Calculated properties

With DFT-r2SCAN, we obtain for NaBiSnS4 (space group Pnma) a volume of the unit cell (28 atoms) of 671.7 Å³ and a volume per atom of 23.99 Å³.
Calculations on NaCl-type YAs with DFT-PBE yield a unit cell volume of 197.4 Å³ and a number of formula units Z of 4.
Calculations on wurtzite GaAs with DFT-r2SCAN yield a unit-cell volume (Z = 2) of 91.00 Å³.
With DFT-r2SCAN, we obtain for BaPd4PtAs3 (space group Cmcm) a conventional cell volume of 684.0 Å³ and a number of atoms in the cell of 36.
Calculations on YGaN2 (space group P3m1) with AM05 yield a conventional cell volume (Z = 2) of 117.7 Å³ and a volume per atom of 14.71 Å³.
Calculations on LiRhSe2 (space group P3m1) with DFT-r2SCAN yield a conventional cell volume of 79.20 Å³ and a number of formula units Z of 1.
Calculations on In4Al3Sb6As (space group R3m) with DFT-r2SCAN yield a cell volume (hexagonal axes) of 1332 Å³ and a number of formula units Z of 3.
Calculations on BaPdNiAl (space group R3m) with DFT-PBEsol yield a cell volume (hexagonal axes) of 262.8 Å³ and a number of atoms in the cell of 12.
Calculations on NdZnAsO (space group P4/nmm) with DFT-r2SCAN yield a cell volume V (8 atoms) of 147.5 Å³.
With MACE-MPA-0 (machine-learned potential), we obtain for FePd (space group P6_3/mmc) a unit-cell volume (Z = 2) of 56.30 Å³ and a volume per atom of 14.07 Å³.
Calculations on HfSe2 (space group R-3m) with HSE06+D3 yield a cell volume V (hexagonal axes) of 235.5 Å³ and a number of formula units Z of 3.
Calculations on Pb2ZrHfO6 (space group P4/mmm) with DFT-PBEsol yield a volume of the unit cell of 140.4 Å³, a number of formula units Z of 1 and a volume per atom of 14.04 Å³.
Calculations on Zn2GaO2N (space group Cmc21) with r2SCANh yield a volume of the conventional unit cell (24 atoms) of 277.9 Å³ and a volume per atom of 11.58 Å³.
Calculations on Mn6Zn2BN (space group Fm-3m) with DFT-r2SCAN yield a volume of the conventional unit cell of 512.8 Å³ and a number of atoms in the cell of 40.
With DFT-r2SCAN, we obtain for Pd5Se (space group C2/m) a conventional cell volume of 184.6 Å³ and a number of formula units Z of 2.
Calculations on Ni2Te (space group P6_3/mmc) with SevenNet-l3i5 (machine-learned potential) yield a cell volume V of 95.43 Å³ and a number of formula units Z of 2.
Calculations on BaRhGa (space group P4/nmm) with DFT-r2SCAN yield a cell volume (6 atoms) of 164.3 Å³.
With PET-OMat-S (machine-learned potential), we obtain for Ti4MoN5 (space group R-3m) a volume of the unit cell (hexagonal axes, 30 atoms) of 290.9 Å³.
With DFT-r2SCAN, we obtain for Ti3Cu2AgS8 (space group R-3m) a unit cell volume (hexagonal axes, Z = 3) of 769.3 Å³.
Calculations on ZrCuSn (space group P6_3/mmc) with DFT-PBEsol yield a unit-cell volume (6 atoms) of 108.9 Å³.
With DFT-r2SCAN, we obtain for Ru63Ir (space group Fmm2) a unit cell volume (256 atoms) of 3456 Å³ and a volume per atom of 13.50 Å³.
Calculations on InAl2N3 (space group Imm2) with PET-MAD-S 1.6 (machine-learned potential) yield a volume of the unit cell (Z = 2) of 143.1 Å³.
Calculations on SnTe3 (space group P4/nmm) with DFT-PBEsol yield a unit cell volume (8 atoms) of 247.4 Å³.
With DFT-PBEsol, we obtain for Ca2Al7GaO14 (space group P1) a volume of the unit cell (24 atoms) of 301.5 Å³.